Calculated properties

| Crystal | Symmetry | Method | CO adsorption energy (HSE06+D4) [eV] |
|---|---|---|---|
| ordered Cd0.5Zn0.5S(112) surface | P-4m2, No. 115 | the study of adsorption in HSE06+D4 (starting from r2SCAN's structures) | -0.39 |